tetragonal I4N4ThZr3 (I4mm) was studied in rev-vdW-DF2, where its conventional cell volume (24 atoms) equals 555.0 Å³ and its volume per atom equals 23.13 Å³.

Within r²SCAN, tetragonal Cu2HfZn4 (I4/mmm) is found to have a cell volume V of 197.3 Å³, a number of formula units Z of 2 and a volume per atom of 14.09 Å³.

Within r²SCAN+rVV10, Ra3Pb2O3 (P4/nmm) is found to have a unit cell volume of 1198 Å³ and a number of atoms in the cell of 48.

Within r²SCAN, Li3Ba3CuZnGe2SiS12 (P1) is found to have a volume of the conventional unit cell (23 atoms) of 537.7 Å³.

Within r²SCAN, orthorhombic Ga2NTa4 (Pbam) is found to have a volume of the unit cell (Z = 2) of 216.0 Å³.

orthorhombic Co4Pd2Pt (Cmmm) was studied in r²SCAN, where its cell volume equals 181.4 Å³ and its number of atoms in the cell equals 14.

tetragonal CdMgSr10 (I4/mmm) was studied in PBEsol, where its volume of the conventional unit cell (24 atoms) equals 1096 Å³ and its volume per atom equals 45.69 Å³.

monoclinic Al5GaN6 (C2/m) was studied in PET-OMAD-S (machine-learned potential), where its volume of the conventional unit cell (Z = 2) equals 203.6 Å³.

rhombohedral CrNi2O6Sb (R3) was studied in r²SCAN+U, where its volume of the conventional unit cell (hexagonal axes) equals 313.2 Å³ and its number of formula units Z equals 3.

rhombohedral N2SnZr (R3m) was studied in r²SCAN, where its cell volume (hexagonal axes, Z = 3) equals 199.8 Å³.

Within r²SCAN, rhombohedral BaRa (R-3m) is found to have a unit cell volume (hexagonal axes) of 422.9 Å³ and a number of atoms in the cell of 6.

tetragonal F4MgSr (P4/nmm) was studied in PET-MAD-S 1.6 (machine-learned potential), where its volume of the conventional unit cell (12 atoms) equals 155.8 Å³ and its volume per atom equals 12.98 Å³.

cubic AlF6K2Na (Fm-3m) was studied in CHGNet 0.3.0 (machine-learned potential), where its unit cell volume (Z = 4) equals 561.9 Å³.

Within PBEsol, tetragonal AgMoZr2 (P4/mmm) is found to have a unit cell volume of 75.20 Å³, a number of atoms in the cell of 4 and a volume per atom of 18.80 Å³.

orthorhombic Ga2Ru (Fddd) was studied in r²SCAN, where its conventional cell volume equals 335.9 Å³ and its number of atoms in the cell equals 24.

Within MACE-MPA-0 (machine-learned potential), monoclinic Mo5V2 (C2/m) is found to have a unit cell volume (14 atoms) of 211.6 Å³.

Within r²SCAN, monoclinic O9Sc2Ti3 (Cc) is found to have a volume of the unit cell of 613.8 Å³ and a number of formula units Z of 4.

trigonal Cr2Ga4O9 (P-3c1) was studied in r²SCAN+U, where its unit cell volume (30 atoms) equals 290.4 Å³ and its volume per atom equals 9.680 Å³.

tetragonal S4SrW (I41/a) was studied in LDA, where its cell volume (24 atoms) equals 585.5 Å³.

hexagonal BNaPt3 (P6/mmm) was studied in LDA, where its cell volume (10 atoms) equals 143.3 Å³.

orthorhombic GePbSSe (Pmc21) was studied in MACE-MPA-0 (machine-learned potential), where its unit cell volume (8 atoms) equals 206.9 Å³ and its volume per atom equals 25.87 Å³.

Within r²SCAN, rhombohedral N2ScZr (R-3m) is found to have a unit-cell volume (hexagonal axes) of 140.4 Å³ and a number of atoms in the cell of 12.

rhombohedral Be13C5N2 (R3m) was studied in r²SCAN, where its unit cell volume (hexagonal axes) equals 408.0 Å³, its number of atoms in the cell equals 60 and its volume per atom equals 6.800 Å³.

monoclinic NbSe4Ti (C2/m) was studied in PBEsol, where its volume of the unit cell equals 563.9 Å³, its number of formula units Z equals 4 and its volume per atom equals 23.50 Å³.